Task: estimate the r2SCAN result for triclinic Ni2Rh5Ir2 (space group P-1, no. 2).
Answer: worst-axis resistivity scaling figure of merit ρ_0 × λ 8.32 ×10⁻¹⁶ Ω m² and degree of spin polarization of the current -31 %